{"compound": "C7H7ClCoN2O4", "space_group": "C2/c", "method": "r2SCAN+rVV10", "magnetisation [T]": 0.16}
{"compound": "AlGa6Zr", "space_group": "Cmmm", "method": "DFT (r2SCAN)", "quadrupole coupling size (Al) [MHz]": 8.52, "highest NQR line (Al) [MHz]": 2.54}
{"compound": "MoNbS4", "space_group": "P2/m", "method": "GFN1-xTB (tight binding)", "volume [Å³/atom]": 17.0}
{"compound": "C9H11Cl2NO2", "space_group": "C2/m", "method": "r2SCAN+rVV10", "energy above hull [meV/atom]": 238, "cohesive energy [eV/atom]": 4.61, "density [g/cm³]": 1.69}